{"compound": "CaSn(SO4)3", "space_group": "R3c, rhombohedral", "method": "r2SCAN shifted to the HSE06 gap", "static refractive index n(0)": 1.56, "optical permittivity ε_opt": 2.42, "index of refraction n for 589 nm light": 1.57, "birefringence Δn at long wavelengths": 0.000, "birefringence at 589 nm": 0.000, "Abbe number Vd": 63}
{"compound": "TiPd4Al3", "space_group": "R-3m", "system": "neutral Al vacancy (site 2 of 2), 32-atom cell", "method": "r2SCAN+SOC", "electronic DOS in a window of about ±0.4 eV centered on the Fermi energy [states/eV per atom]": 0.509}
{"compound": "Ir2P3N", "space_group": "P21, monoclinic", "method": "r²SCAN", "heat of formation [eV atom⁻¹]": -0.42}
{"compound": "ZnPb2Sn2Te5", "space_group": "Imm2, orthorhombic", "method": "PBEsol", "remark": "without LO-TO splitting", "highest-frequency Γ mode without LO–TO splitting [cm^-1]": 129}
{"compound": "L12 Ni3Ge", "system": "substitutional Sb on the Ni site, 16.7% Sb", "method": "r²SCAN", "electronic DOS in a window of about ±0.4 eV centered on the Fermi energy [states/eV per atom]": 0.584}
{"compound": "BaBiSbO6", "space_group": "P-31c, trigonal", "method": "r²SCAN", "volume [Å^3/atom]": 16.6}
{"compound": "Y3Pt4Sn4", "space_group": "Immm", "method": "r²SCAN", "calculated band gap [eV]": 0.00}
{"compound": "Sr2PdIrO6", "space_group": "C2/m", "system": "at 300 K", "method": "r²SCAN", "wavenumber below which vibrational modes carry 50% of the heat current [cm^-1]": 51, "wavenumber below which vibrational modes carry 90% of the heat current [cm^-1]": 141}
{"compound": "Ac2GeBr2", "space_group": "P-3m1, trigonal", "method": "r2SCAN + SOC", "spin splitting ΔEVB [meV]": 0.00, "valence-band linear Rashba/Dresselhaus spin-splitting coefficient [eV Å]": 0.00, "conduction-band spin splitting Δc [meV]": 0.00, "conduction-band spin-splitting coefficient α [eV Å]": 0.00}
{"compound": "paracelsian-type SrGa2Si2O8", "system": "substitutional F on the O site, site 4e at 0.27 0.64 0.01", "method": "HSE06", "transition level (+1/-1) above Ev [eV]": 4.58, "transition level (+1/-1) below Ec [eV]": 1.39}
{"compound": "NbFe", "space_group": "R-3m, rhombohedral", "method": "r²SCAN", "electron occupation of the 4d subshell per niobium atom": 4.3, "EF-referenced center of mass of the occupied Nb 4d partial DOS [eV]": -2.13, "electron occupation of the 3d subshell per iron atom": 6.7, "EF-referenced center of mass of the occupied Fe 3d partial DOS [eV]": -2.59}
{"compound": "Zr2CoH5(001) surface", "space_group": "P4/ncc, tetragonal", "system": "terminated by CoH (out of CoH2), with 4 H beneath", "method": "r²SCAN", "outward shift δz of outer Co atoms with respect to mid-slab [Å]": -0.24, "outward shift δz of outer H atoms with respect to mid-slab [Å]": -0.42}
{"compound": "CsPdGaF6", "space_group": "P312, trigonal", "method": "r2SCAN shifted to the HSE06 gap", "direct absorption onset at α = 1 μm⁻¹ [eV]": 4.27, "calculated onset–gap separation (E_onset − E_gap) [eV]": 0.05, "direct absorption onset at α = 10 μm⁻¹ [eV]": 6.52, "direct absorption coefficient at 589 nm [per μm]": 0.00, "η_max of an ideal 0.5 μm thick solar cell (direct transitions only) [%]": 0.0}
{"compound": "NaYMgWO6", "space_group": "P21", "method": "r²SCAN", "elastic tensor component C11 [GPa]": 243, "elastic tensor component C12 [GPa]": 95.1, "elastic tensor component C13 [GPa]": 89.1, "elastic tensor component C22 [GPa]": 242, "elastic tensor component C23 [GPa]": 90.6, "elastic tensor component C33 [GPa]": 233}
{"compound": "SnMoF6", "space_group": "C2/m, monoclinic", "method": "r2SCAN+U and HSE06", "remark": "has imaginary modes", "optical permittivity ε_opt": 2.58, "ε0 − ε∞": 14.7, "index of refraction (n)": 1.60, "optical birefringence": 0.017, "optical reflectivity at photon energies below Eg": 0.054, "electronic contribution to the polarizability [Å³ per formula unit]": 12.3}
{"compound": "Y2MnPt7P3", "space_group": "I-4m2, tetragonal", "method": "r²SCAN", "largest local spin moment inside an integration sphere [Bohr magnetons]": 4.32}
{"compound": "melt-quenched amorphous hafnium lutetium titanium oxide (Hf0.74Lu0.18Ti0.08O1.91)", "method": "r2SCAN with HSE06's shift", "remark": "a learned potential made the glass", "calculated optical band gap (Tauc) [eV]": 4.376, "real part of the refractive index at 633 nm": 2.122}
{"compound": "HfNb4In", "space_group": "Cmmm, orthorhombic", "method": "r²SCAN", "unscreened Drude plasma frequency ħω_p [eV]": 3.73, "unscreened plasma energy (minimum over polarisation directions) [eV]": 3.49, "energy of the lowest-lying plasmon [eV]": 18.93, "plasmonic figure of merit −ε′/ε″ at 633 nm": 0.18, "solar absorptance of an opaque sample [%]": 38, "luminous transmittance of a 10 nm thick film [%]": 21}
{"compound": "MnCl2·4H2O", "space_group": "P21/c", "method": "HSE06", "maximum magnitude of the atomic-sphere moment μ(Mn) [Bohr magnetons]": 4.28}
{"compound": "LiTaSe2", "space_group": "R3m, rhombohedral", "method": "HSE06", "calculated lowest direct bandgap [eV]": 1.94}
{"compound": "Sc3Si5", "space_group": "P-62m, hexagonal", "method": "r²SCAN", "bulk modulus B0 [GPa]": 102}
{"compound": "MnWO3F2", "space_group": "Cmcm, orthorhombic", "method": "r2SCAN+U shifted to the HSE06 gap", "n (E ∥ a, λ = 589 nm)": 1.94, "n (E ∥ b, λ = 589 nm)": 1.89, "refractive index along the c axis at 589 nm": 1.99}
{"compound": "ordered Mg1.5Zn7.5GeF20", "space_group": "P1, triclinic", "method": "r²SCAN", "Fröhlich coupling constant for electrons": 5.42, "large electron polaron binding energy [meV]": 287.7, "mp* (large electron polaron) [m_e]": 5.414, "Fröhlich polaron coupling constant αh of valence-band holes": 23.26, "high-frequency dielectric constant ε∞ used in the polaron model": 2.49, "static dielectric constant used in the polaron calculation": 11.0}
{"compound": "BaNiRhP2", "space_group": "I-4m2", "method": "r²SCAN", "minimum optical phonon frequency ω_min at the Γ point (imaginary modes negative) [cm^-1]": 84.31}